{"formula": "rhombohedral Sn₇SSe₅Te", "sg": "R3m, rhombohedral", "xc": "DFT-PBEsol", "cell volume V (hexagonal axes) [Å³]": 1113, "number of atoms in the cell": 42}
{"formula": "L12 LaSn₃", "xc": "rev-vdW-DF2", "cell volume V [Å³]": 115.9, "number of formula units Z": 1, "volume per atom [Å³]": 28.99}
{"formula": "hexagonal strontium chromium nitride (Sr₃CrN₃)", "sg": "P6₃/m, hexagonal", "xc": "DFT-PBE", "unit-cell volume (Z = 2) [Å³]": 277.8}
{"formula": "CsInSn2Te6", "sg": "P1", "xc": "DFT-r2SCAN", "unit cell volume [Å³]": 412.9, "number of formula units Z": 1, "volume per atom [Å³]": 41.29}
{"formula": "tetragonal intermetallic MnFe₃Al₄", "sg": "P4/mmm, tetragonal", "xc": "DFT-HSE06", "remark": "doubtful: it relaxed to a cell whose proportions differ from the given one's by over 8%", "unit cell volume (8 atoms) [Å³]": 110.3}
{"formula": "hexagonal intermetallic Cu₆In", "sg": "P6₃/m, hexagonal", "xc": "DFT-r2SCAN", "unit-cell volume [Å³]": 179.1, "number of atoms in the cell": 14}
{"formula": "rhombohedral intermetallic LaPtNiAl", "sg": "R3m, rhombohedral", "xc": "HISS+SOC", "unit-cell volume (hexagonal axes, Z = 3) [Å³]": 236.2, "volume per atom [Å³]": 19.68}
{"formula": "orthorhombic intermetallic NiCu", "sg": "Pmma, orthorhombic", "xc": "DFT-HSE06", "unit cell volume (4 atoms) [Å³]": 44.60}